DFT results

MnPt2Fe [P4/mmm, no. 123] | DFT (PBEsol) (remark: not the ground state) | unit-cell volume: 54.45 Å³ | number of formula units Z: 1
BeNH [P-3m1, no. 164] | r²SCAN+rVV10 | unit-cell volume (Z = 2): 41.28 Å³